Simulation summary

At the r2SCAN level, Li8LuScTi4Te13 [P3m1] (remark: the magnetic order is undecided) shows a total moment μ_tot of 4.00 μB per formula unit.

According to PBEsol, TlNO2 [P2_1] has a total spin moment of 0.00 μB/formula unit.